Task: estimate the r2SCAN+rVV10 result for Ba5GeSb2 in Pnma, No. 62.
Answer: unit cell volume 1299 Å³ and number of formula units Z 4

Task: estimate the r2SCAN+rVV10 result for CuGeAsSe in R3m, No. 160.
Answer: unit cell volume (hexagonal axes, 12 atoms) 257.5 Å³

Task: estimate the r2SCAN meta-GGA result for HfCoPtSi2 in Cmme, No. 67.
Answer: unit cell volume (20 atoms) 290.7 Å³

Q: What does AM05 give for Ag2YBiTe4 in P2/m, No. 10?
A: The unit cell volume (Z = 1) is 225.1 Å³.